| crystal | symmetry | functional | result |
|---|---|---|---|
| BaTiSe3 | P63/mmc | DFT-PBE | unit cell volume 262.8 Å³; number of atoms in the cell 10 |
| VNiGe | P-6m2 | DFT-PBEsol | cell volume V (Z = 1) 37.51 Å³ |
| LaPtI | P-3m1 | rVV10 | cell volume 199.4 Å³; number of formula units Z 2 |
| Au6Ag2Zn3 | C2/m | PET-OMat-S (machine-learned potential) | cell volume V (22 atoms) 375.1 Å³ |
| ScRhAu4 | C2/m | TM | volume of the unit cell (12 atoms) 200.7 Å³ |
| RbScPH | P63mc | mBEEF | unit cell volume 215.3 Å³; number of atoms in the cell 8; volume per atom 26.91 Å³ |
| ZnAl2Se2S2 | C2 | r2SCAN+rVV10 | unit cell volume (14 atoms) 309.8 Å³ |
| iodine pentoxide (I2O5) | P21/c | DFT (r2SCAN) | conventional cell volume (28 atoms) 439.9 Å³ |
| Hg2Cd3Te5 | R3m | Stillinger-Weber (force field) | unit cell volume (hexagonal axes) 1016 Å³; number of formula units Z 3 |
| Rh3Sn | Pm-3m | WC | conventional cell volume (4 atoms) 60.41 Å³ |
| Lu4Sn3O12 | P-1 | DFT (r2SCAN) | cell volume (Z = 1) 239.6 Å³ |
| Ag2CdGeSeS3 | Cm | DFT (r2SCAN) | cell volume V 380.3 Å³; number of formula units Z 2 |
| Co3IrGe3Sb6Se3 | R-3 | r2SCAN+rVV10 | conventional cell volume (hexagonal axes) 2022 Å³; number of atoms in the cell 96; volume per atom 21.06 Å³ |
| Fe2PtNi | Pmmm | EAM (force field) | cell volume V 47.31 Å³; number of atoms in the cell 4 |
| Ba3Nb2O8 | R-3 | DFT (r2SCAN) | unit-cell volume (hexagonal axes) 680.9 Å³; number of atoms in the cell 39; volume per atom 17.46 Å³ |
| sodium digermanate (Na2Ge2O5) | P21/c | hybrid DFT (HSE06) | volume of the conventional unit cell (Z = 4) 519.5 Å³ |